First-principles data

rhombohedral ordered Cs0.5Na0.5GaH4 (R-3) by r2SCAN → V_zz at the Cs nucleus 2.70 ×10²¹ V/m², quadrupole asymmetry parameter for cesium 0.00, Cs NQCC (absolute value) 0.224 MHz, Cs NQR frequency ν_NQR (highest line) 0.048 MHz, V_zz at the Na nucleus 0.00 ×10²¹ V/m², V_zz at the Ga nucleus 0.90 ×10²¹ V/m²
tetragonal Rb2AgAuCl6 (rubidium silver gold chloride) (I4/mmm) by r²SCAN+rVV10 → V_zz at the Rb nucleus 1.04 ×10²¹ V/m², quadrupole asymmetry parameter for rubidium 0.00, Rb NQCC (absolute value) 3.36 MHz, Rb NQR frequency ν_NQR (highest line) 1.68 MHz, V_zz at the Ag nucleus -12.5 ×10²¹ V/m², quadrupole asymmetry parameter for silver 0.00
tetragonal intermetallic TiTaMnRh (P4mm) by r2SCAN → V_zz at the Rh nucleus -4.17 ×10²¹ V/m², quadrupole asymmetry parameter for rhodium 0.00
Ba2Rh2Cu (Immm) by r2SCAN → V_zz at the Cu nucleus 3.50 ×10²¹ V/m², quadrupole asymmetry parameter for copper 0.97, Cu NQCC (absolute value) 18.6 MHz, Cu NQR frequency ν_NQR (highest line) 10.6 MHz
monoclinic W3Al2GeSi3 (C2) by r2SCAN → V_zz at the Al nucleus -1.68 ×10²¹ V/m², quadrupole asymmetry parameter for aluminum 0.27, Al NQCC (absolute value) 5.95 MHz, Al NQR frequency ν_NQR (highest line) 1.76 MHz, V_zz at the Ge nucleus -8.15 ×10²¹ V/m², quadrupole asymmetry parameter for germanium 0.47
rhombohedral intermetallic Y2Ir3Zn (R-3m) by r2SCAN → V_zz at the Y nucleus 0.05 ×10²¹ V/m², quadrupole asymmetry parameter for yttrium 0.00, V_zz at the Zn nucleus -6.87 ×10²¹ V/m², quadrupole asymmetry parameter for zinc 0.00, Zn NQCC (absolute value) 20.3 MHz, Zn NQR frequency ν_NQR (highest line) 6.08 MHz
triclinic C13H19ClO3 (P-1) by r²SCAN+rVV10 → V_zz at the Cl nucleus 32.8 ×10²¹ V/m², quadrupole asymmetry parameter for chlorine 0.02, Cl NQCC (absolute value) 64.7 MHz, Cl NQR frequency ν_NQR (highest line) 32.4 MHz
Nb2GaC (R3m) by r2SCAN → V_zz at the Ga nucleus -13.5 ×10²¹ V/m², quadrupole asymmetry parameter for gallium 0.00, Ga NQCC (absolute value) 55.7 MHz, Ga NQR frequency ν_NQR (highest line) 27.9 MHz, V_zz at the C nucleus 0.18 ×10²¹ V/m², quadrupole asymmetry parameter for carbon 0.00
tetragonal Ta4FeP (tantalum iron phosphide) (P4/mcc) by r2SCAN → V_zz at the P nucleus 6.82 ×10²¹ V/m², quadrupole asymmetry parameter for phosphorus 0.00
tetragonal PrMo2Si2C (P4/mmm) by r2SCAN → V_zz at the C nucleus 2.81 ×10²¹ V/m², quadrupole asymmetry parameter for carbon 0.00
orthorhombic intermetallic PdPtCuIn (Pmmm) by r2SCAN → V_zz at the Pd nucleus -7.46 ×10²¹ V/m², quadrupole asymmetry parameter for palladium 0.92, Pd NQCC (absolute value) 119 MHz, Pd NQR frequency ν_NQR (highest line) 31.9 MHz, V_zz at the Cu nucleus -3.03 ×10²¹ V/m², quadrupole asymmetry parameter for copper 0.39
orthorhombic intermetallic CaMgPd (Pnma) by r2SCAN → V_zz at the Ca nucleus 1.38 ×10²¹ V/m², quadrupole asymmetry parameter for calcium 0.01, Ca NQCC (absolute value) 1.36 MHz, Ca NQR frequency ν_NQR (highest line) 0.292 MHz, V_zz at the Mg nucleus -0.32 ×10²¹ V/m², quadrupole asymmetry parameter for magnesium 0.03
Mg2NiCuGe2 (Ibam) by r2SCAN → V_zz at the Mg nucleus -0.91 ×10²¹ V/m², quadrupole asymmetry parameter for magnesium 0.02, Mg NQCC (absolute value) 4.36 MHz, Mg NQR frequency ν_NQR (highest line) 1.31 MHz, V_zz at the Ni nucleus 0.67 ×10²¹ V/m², quadrupole asymmetry parameter for nickel 0.85
KAgAmTe3 (Cmcm) by r²SCAN+rVV10 → V_zz at the K nucleus -0.18 ×10²¹ V/m², quadrupole asymmetry parameter for potassium 0.34, K NQCC (absolute value) 0.257 MHz, K NQR frequency ν_NQR (highest line) 0.131 MHz, V_zz at the Ag nucleus -0.92 ×10²¹ V/m², quadrupole asymmetry parameter for silver 0.92
trigonal BiCoPtO6 (bismuth cobalt platinum oxide) (P-31c) by r²SCAN+U → V_zz at the Bi nucleus -9.03 ×10²¹ V/m², quadrupole asymmetry parameter for bismuth 0.00, Bi NQCC (absolute value) 92.2 MHz, Bi NQR frequency ν_NQR (highest line) 15.4 MHz, V_zz at the Co nucleus 0.17 ×10²¹ V/m², quadrupole asymmetry parameter for cobalt 0.00
monoclinic CaAg2SnF8 (calcium silver tin fluoride) (P2/m) by r2SCAN → V_zz at the Sn nucleus 13.4 ×10²¹ V/m², quadrupole asymmetry parameter for tin 0.12
tetragonal intermetallic Zr3Cu4Sn6 (I4/mmm) by r2SCAN → V_zz at the Cu nucleus -0.43 ×10²¹ V/m², quadrupole asymmetry parameter for copper 0.13, Cu NQCC (absolute value) 2.28 MHz, Cu NQR frequency ν_NQR (highest line) 1.14 MHz
hexagonal Sc2NiAs2 (scandium nickel arsenide) (P63mc) by r2SCAN → V_zz at the Ni nucleus 0.41 ×10²¹ V/m², quadrupole asymmetry parameter for nickel 0.00, Ni NQCC (absolute value) 1.62 MHz, Ni NQR frequency ν_NQR (highest line) 0.812 MHz
Y3MoB7 (Cmcm) by r2SCAN → V_zz at the Mo nucleus 11.5 ×10²¹ V/m², quadrupole asymmetry parameter for molybdenum 0.15, Mo NQCC (absolute value) 6.10 MHz, Mo NQR frequency ν_NQR (highest line) 1.82 MHz
triclinic TlCoFe2Cl8 (thallium cobalt iron chloride) (P-1) by r²SCAN+U+rVV10 → V_zz at the Tl nucleus -10.2 ×10²¹ V/m², quadrupole asymmetry parameter for thallium 0.31, V_zz at the Co nucleus 8.38 ×10²¹ V/m², quadrupole asymmetry parameter for cobalt 0.28, Co NQCC (absolute value) 85.1 MHz, Co NQR frequency ν_NQR (highest line) 18.1 MHz
Nb10Mo (C2/m) by r2SCAN → V_zz at the Mo nucleus 1.54 ×10²¹ V/m², quadrupole asymmetry parameter for molybdenum 0.33, Mo NQCC (absolute value) 0.819 MHz, Mo NQR frequency ν_NQR (highest line) 0.241 MHz
Nb2PtSn (P4/mmm) by r2SCAN → V_zz at the Nb nucleus -5.19 ×10²¹ V/m², Nb NQCC (absolute value) 40.2 MHz, Nb NQR frequency ν_NQR (highest line) 6.66 MHz, V_zz at the Sn nucleus -13.3 ×10²¹ V/m², quadrupole asymmetry parameter for tin 0.00
tetragonal ZrGeAs (P4/nmm) by r2SCAN → V_zz at the Zr nucleus 1.90 ×10²¹ V/m², quadrupole asymmetry parameter for zirconium 0.00, Zr NQCC (absolute value) 8.08 MHz, Zr NQR frequency ν_NQR (highest line) 2.42 MHz, V_zz at the Ge nucleus -15.2 ×10²¹ V/m², quadrupole asymmetry parameter for germanium 0.00
orthorhombic Tb3NiGe2 (terbium nickel germanide) (Pnma) by r2SCAN → V_zz at the Ni nucleus 8.04 ×10²¹ V/m², quadrupole asymmetry parameter for nickel 0.41, Ni NQCC (absolute value) 31.5 MHz, Ni NQR frequency ν_NQR (highest line) 16.2 MHz
orthorhombic GdCdTiSbO7 (Imma) by r2SCAN → V_zz at the Gd nucleus -25.1 ×10²¹ V/m², quadrupole asymmetry parameter for gadolinium 0.40, Gd NQCC (absolute value) 771 MHz, Gd NQR frequency ν_NQR (highest line) 395 MHz, V_zz at the Cd nucleus -16.5 ×10²¹ V/m², quadrupole asymmetry parameter for cadmium 0.34
monoclinic CuMgInTe3 (copper magnesium indium telluride) (Cm) by r²SCAN+rVV10 → V_zz at the Cu nucleus -1.57 ×10²¹ V/m², quadrupole asymmetry parameter for copper 0.98, Cu NQCC (absolute value) 8.37 MHz, Cu NQR frequency ν_NQR (highest line) 4.81 MHz, V_zz at the Mg nucleus -0.39 ×10²¹ V/m², quadrupole asymmetry parameter for magnesium 0.76
rhombohedral Li2MgSnBr6 (lithium magnesium tin bromide) (R3) by r²SCAN+rVV10 → V_zz at the Mg nucleus 0.062 ×10²¹ V/m², quadrupole asymmetry parameter for magnesium 0.00, Mg NQCC (absolute value) 0.298 MHz, Mg NQR frequency ν_NQR (highest line) 0.090 MHz, V_zz at the Sn nucleus 0.98 ×10²¹ V/m², quadrupole asymmetry parameter for tin 0.00
hexagonal intermetallic BaY2Ga6 (P6/mmm) by r2SCAN → V_zz at the Ga nucleus -2.62 ×10²¹ V/m², quadrupole asymmetry parameter for gallium 0.61, Ga NQCC (absolute value) 10.8 MHz, Ga NQR frequency ν_NQR (highest line) 5.75 MHz
rhombohedral intermetallic Hf3Rh4Ag (R-3m) by r2SCAN → V_zz at the Ag nucleus 0.54 ×10²¹ V/m², quadrupole asymmetry parameter for silver 0.00
tetragonal intermetallic Rh8Pd (I4/mmm) by r2SCAN → V_zz at the Pd nucleus -0.28 ×10²¹ V/m², quadrupole asymmetry parameter for palladium 0.00, Pd NQCC (absolute value) 4.48 MHz, Pd NQR frequency ν_NQR (highest line) 1.34 MHz
tetragonal intermetallic SrPt2Ga2 (I4/mmm) by r2SCAN → V_zz at the Sr nucleus -4.56 ×10²¹ V/m², quadrupole asymmetry parameter for strontium 0.00, Sr NQCC (absolute value) 33.6 MHz, Sr NQR frequency ν_NQR (highest line) 5.61 MHz, V_zz at the Ga nucleus -0.04 ×10²¹ V/m²
Ga2HfCl6 (P-31m) by r²SCAN+rVV10 → V_zz at the Ga nucleus 1.23 ×10²¹ V/m², quadrupole asymmetry parameter for gallium 0.00, Ga NQCC (absolute value) 5.08 MHz, Ga NQR frequency ν_NQR (highest line) 2.54 MHz, V_zz at the Hf nucleus 2.58 ×10²¹ V/m², quadrupole asymmetry parameter for hafnium 0.00